DFT results

PET-OMat-S (machine-learned potential) run on tetragonal CuFe₆Pt in P4/mmm, #123 finished: unit cell volume = 98.48 Å³, number of formula units Z = 1, volume per atom = 12.31 Å³
PET-OMAD-S (machine-learned potential) run on monoclinic MoSe₆W in C2/m, #12 finished: unit cell volume = 690.4 Å³, number of formula units Z = 4